DFT results

Sr<sub>3</sub>P<sub>14</sub> [P2<sub>1</sub>/c, monoclinic] by r²SCAN -> static dielectric constant κ 13
CaZn2H3O3F3 [Cm] by GGA-PBEsol -> static dielectric constant κ 9
Y3WO6(BO3) [P63] by r²SCAN -> static dielectric constant κ 15
Cs2PtF6 [P-3m1] by r²SCAN -> static dielectric constant κ 6
ordered CuAlTe<sub>0.5</sub>Se<sub>1.5</sub> [C2, monoclinic] by r²SCAN -> static dielectric constant κ 9
scandium orthoaluminate [R3c, rhombohedral] by r²SCAN -> static dielectric constant κ 15
sodium metagallate [I-42d, tetragonal] by GGA-PBEsol -> static dielectric constant κ 8
ordered Zn<sub>0.2</sub>Cd<sub>0.8</sub>Se<sub>0.2</sub>Te<sub>0.8</sub> [Imm2, orthorhombic] by GGA-PBEsol (remark: doubtful) -> static dielectric constant κ 12
CaCu<sub>2</sub>O<sub>3</sub> [Pmmn, orthorhombic] by PBEsol+U -> static dielectric constant κ 14
Lu<sub>3</sub>AlO<sub>6</sub> [R-3, rhombohedral] by r²SCAN -> static dielectric constant κ 11
Sr<sub>2</sub>CuO<sub>2</sub>Cl [R-3m, rhombohedral] by r²SCAN -> static dielectric constant κ 7
Ba<sub>3</sub>AlO<sub>4</sub>F [I4/mcm, tetragonal] by r²SCAN -> static dielectric constant κ 22
rubidium bisulfide [Cmcm, orthorhombic], under a pressure of 3 GPa, initially in the Ama2 phase by GGA-PBEsol -> static dielectric constant κ 6
dilithium oxide [P4<sub>2</sub>/mnm, tetragonal], -1.2% equibiaxial strain in (110) by r²SCAN+D3(BJ)-ATM -> static dielectric constant κ 7 [measured: unstrained Li2O (Fm-3m): static permittivity 8.1 (single crystal, 298 K)]
Cs2Sb2OTe3 [P1] by GGA-PBEsol -> static dielectric constant κ 17
SrHSCl [P6<sub>3</sub>mc, hexagonal] by r²SCAN -> static dielectric constant κ 5